First-principles data

r2SCAN meta-GGA gives FeCoIr6 in P4/mmm a density of states at the Fermi level of 0.78 per eV per atom.

vdW-DF2 predicts that covellite CuS in #194 (remark: the same as without the splitting, since it is a metal in vdW-DF2) has a maximum phonon frequency at Γ with the non-analytical term correction of 376 1/cm.

r2SCAN+rVV10 gives Pt2Te3 (0001) on TaN (10-10) [P-6m2] an interfacial work of separation of 0.44 J/m2, a shortest nearest-neighbor distance across the interface of 3.13 Å and a ΔΦ (Pt2Te3 relative to TaN) of -0.75 eV.

LDA (VWN) predicts that CaCdBi2S4Br2 in C2/m has a computed band gap of 1.71 eV.